Calculations on TaWZn4 (F-43m) with r2SCAN yield a mean Bader charge (Ta) of 0.94 e, a mean Bader charge (W) of -0.14 e and a mean Bader charge (Zn) of -0.20 e.
With r2SCAN with HSE06 band edges, we obtain for Te_Zn in garnet-type Ca3Zn3Te2O12 (under the most favorable growth conditions for the defect) (remark: further charges may be stable) a formation energy with Fermi level at valence band top (charge +4) of -4.22 eV, a formation energy with Fermi level at valence band top (charge +3) of -3.27 eV, a formation energy with Fermi level at valence band top (charge +2) of -2.46 eV, a formation energy with Fermi level at valence band top (charge +1) of 0.51 eV and a formation energy with Fermi level at valence band top (charge 0) of 3.96 eV.
With r2SCAN, we obtain for Ba2PN3 (P-1) a calculated least direct gap of 2.30 eV.
Calculations on FeRh2Ga3 (P4/mmm) with r2SCAN yield a density of 10.13 g/cm³, a mean distance to the nearest neighbour of 2.528 Å, a lattice constant a of 2.955 Å, a lattice constant c of 8.832 Å and a mean distance from the Ga site to its first shell of neighbours of 2.681 Å.